Simulation summary

compound & symmetry & theory & remark & result \\
\hline
γ-copper(I) bromide & #216 & DFT (PBE) & - & unit-cell volume (Z = 4) 192.6 Å³; volume per atom 24.07 Å³ \\
HfNb2N & #129 & vdW-DF & - & unit-cell volume 125.2 Å³; number of atoms in the cell 8 \\
MnPd2Ga & #139 & DFT (PBEsol) & - & cell volume V (8 atoms) 112.4 Å³ \\
Ta4VFe5 & P4/mmm & r2SCAN meta-GGA & doubtful & unit cell volume 140.6 Å³; number of formula units Z 1 \\